Computed values

When the (100) surface of Zr2Ru4PbSn [P4/mmm] is calculated with r2SCAN meta-GGA, the specific surface energy is 1.9 J/m2. We ran DFT-LDA on the (101) surface of Ti3GaC [P4/mbm] (11.8 Å film) (remark: doubtful: it includes the strain energy of another functional's geometry) and found that its specific surface energy is 2.9 J/m2. When NaGdSe2(10-14) [R-3m, rhombohedral] (NaGdSe2-terminated, with NaGdSe2 beneath) is calculated with r2SCAN+rVV10, the specific surface energy is 0.6 J/m2. We ran MEAM (force field) on Cr5Fe3(010) [Cmmm, orthorhombic] (d_slab = 5.9 Å) and found that its specific surface energy is 2.3 J/m2. When strontium peroxide(21-30) [P6_3/mmc, hexagonal] is calculated with r2SCAN meta-GGA (remark: perhaps lowered by a distortion), the specific surface energy is 0.3 J/m2. We ran r2SCAN+rVV10 on the (11-20) surface of MgCdSSe [P3m1] (10.4 Å film) and found that its specific surface energy is 0.6 J/m2. We ran TM on the (11-20) surface of CaAg2S2 [P-3m1] (8.3 Å film) (remark: doubtful: it includes the strain energy of another functional's geometry) and found that its specific surface energy is 0.8 J/m2. When LiBa3RuNb4O15(010) [P-1, triclinic] is calculated with r2SCAN meta-GGA, the specific surface energy is 0.9 J/m2. We ran DFT (PBEsol) on TiPd3(100) [I4/mmm, tetragonal] (d_slab = 9.7 Å) and found that its specific surface energy is 2.2 J/m2. When half-Heusler ZrPdSn(331) is calculated with r2SCAN meta-GGA (remark: may be polar), the specific surface energy is 1.9 J/m2. We ran r2SCAN meta-GGA on a (20-3)-oriented surface of Sr8O7(O2) [C2/c, monoclinic] and found that its specific surface energy is 0.9 J/m2. We ran DFT (PBEsol) on Ho5Tl4(21-32) [P6_3/mcm, hexagonal] and found that its specific surface energy is 1.1 J/m2. When the (010) surface of Bi3GaO6 [Cmc21] (ending in 2 O over O) is calculated with r2SCAN meta-GGA, the specific surface energy is 0.4 J/m2. We ran r2SCAN meta-GGA on YRh4Ge2(211) [Pnma, orthorhombic] and found that its specific surface energy is 1.8 J/m2. We ran r2SCAN meta-GGA on Sr2Ag(AsO4)2(010) [C2/m, monoclinic] (terminated by half a plane of O, with Sr2AgAs2O4 beneath) and found that its specific surface energy is 0.6 J/m2. We ran r2SCAN meta-GGA on LaPtSi2(150) [Cmcm, orthorhombic] and found that its specific surface energy is 1.3 J/m2. When Ti4MoCo3(110) [P4/mmm, tetragonal] (d_slab = 6.4 Å) is calculated with vdW-DF-C09 (remark: doubtful: it includes the strain energy of another functional's geometry), the specific surface energy is 2.6 J/m2. When YGe3(131) [Cmcm, orthorhombic] is calculated with DFT (PBEsol), the specific surface energy is 1.0 J/m2. When MgGaNOF6(001) [Ima2, orthorhombic] is calculated with r2SCAN meta-GGA (remark: may be polar), the specific surface energy is 0.6 J/m2. We ran r2SCAN+rVV10 on ZnGaAlO4(121) [Imma, orthorhombic] (remark: may be polar) and found that its specific surface energy is 2.0 J/m2. We ran r2SCAN meta-GGA on SrMgSn(101) [Pnma, orthorhombic] (SrSn-terminated, with Sr beneath) and found that its specific surface energy is 0.7 J/m2. When Co4Cu(100) [I4/m, tetragonal] (d_slab = 8.2 Å) is calculated with MEAM (force field), the specific surface energy is 1.9 J/m2. We ran r2SCAN meta-GGA on CaNi2GeAs(103) [I4mm, tetragonal] (spin-restricted) and found that its specific surface energy is 0.9 J/m2. We ran r2SCAN meta-GGA on Li3Be2(PO4)F4(101) [I-4, tetragonal] and found that its specific surface energy is 0.6 J/m2. We ran HISS on ordered In1.5Ga0.5NAs(010) [Cm, monoclinic] (d_slab = 5.7 Å) (remark: doubtful: it includes the strain energy of another functional's geometry) and found that its specific surface energy is 0.8 J/m2. When TiTa2O6(100) [P4_2/mnm, tetragonal] is calculated with r2SCAN meta-GGA, the specific surface energy is 1.1 J/m2. When Sr2SiO3Cl2(100) [I4/m, tetragonal] (terminated by half a plane of Sr4O4Cl2, with Si beneath) is calculated with r2SCAN meta-GGA, the specific surface energy is 0.7 J/m2. We ran r2SCAN meta-GGA on the (130) surface of Ga6O3N4 [Imm2] and found that its specific surface energy is 1.5 J/m2. When Sr4Bi2O(101) [I4/mmm, tetragonal] (terminated by half a plane of SrO, with Sr beneath) is calculated with r2SCAN+rVV10, the specific surface energy is 0.8 J/m2. We ran r2SCAN+rVV10 on the (10-13) surface of HfNb5 [P-3m1] and found that its specific surface energy is 2.5 J/m2. When ordered KTe0.5Se1.5(001) [P2_1/c, monoclinic] (d_slab = 18.8 Å) is calculated with DFT (PBEsol), the specific surface energy is 0.1 J/m2. We ran r2SCAN meta-GGA on the (11-20) surface of NaBa2SrCdAsS3 [R3m] and found that its specific surface energy is 0.7 J/m2.